[r2SCAN and r2SCAN+rVV10] molybdenum(IV) selenide in P6̄m2: largest Pockels coefficient = 0.01 pm/V, largest n3r = 0.69 pm/V, largest n3r over the permittivity along the field = 0.04 pm/V
[r²SCAN] Sr-åkermanite (distrontium magnesium disilicate) in P4̄2₁m: largest Pockels coefficient = 0.20 pm/V, largest n3r = 0.89 pm/V, largest n3r over the permittivity along the field = 0.11 pm/V
[r²SCAN] Pr₄NS₃Cl₃ in P6₃mc: largest Pockels coefficient = 4.56 pm/V, largest n3r = 60.2 pm/V, largest n3r over the permittivity along the field = 3.52 pm/V
[r²SCAN] MoSBr in F4̄3m: largest Pockels coefficient = 3.34 pm/V, largest n3r = 69.0 pm/V, largest n3r over the permittivity along the field = 8.38 pm/V, refractive index = 2.744